Within r²SCAN, B2 RuGa (Pm-3m, no. 221) is found to have a phonon energy at which the cumulative resistivity at 77 K reaches 50% of its total of 14 meV.

TiW3 (Immm, no. 71) was studied in PBEsol with spin–orbit coupling, where its phonon energy at which the cumulative resistivity at 77 K reaches 50% of its total equals 18 meV.

Within PBEsol with spin–orbit coupling, Sc3SnB (Pm-3m) is found to have a phonon energy at which the cumulative resistivity at 77 K reaches 50% of its total of 20 meV.

Within r²SCAN, half-Heusler MgCuSb is found to have a phonon energy at which the cumulative resistivity at 77 K reaches 50% of its total of 12 meV.

CaMg5Ga2 (Immm, no. 71) was studied in r²SCAN, where its phonon energy at which the cumulative resistivity at 77 K reaches 50% of its total equals 13 meV.

TaW7 (Im-3m, no. 229) was studied in r²SCAN, where its phonon energy at which the cumulative resistivity at 77 K reaches 50% of its total equals 20 meV.

Sr3Ca2Al9 (R-3m) was studied in r²SCAN, where its phonon energy at which the cumulative resistivity at 77 K reaches 50% of its total equals 19 meV.

Within r²SCAN, YZnSn (P6_3/mmc, no. 194) is found to have a phonon energy at which the cumulative resistivity at 77 K reaches 50% of its total of 14 meV.

YbPdH3 (Pm-3m, no. 221) was studied in r²SCAN, where its phonon energy at which the cumulative resistivity at 77 K reaches 50% of its total equals 10 meV.

BaNi2Ga (R-3m) was studied in r²SCAN, where its phonon energy at which the cumulative resistivity at 77 K reaches 50% of its total equals 11 meV.

Within r²SCAN, SrPt5 (P6/mmm) is found to have a phonon energy at which the cumulative resistivity at 77 K reaches 50% of its total of 9.6 meV.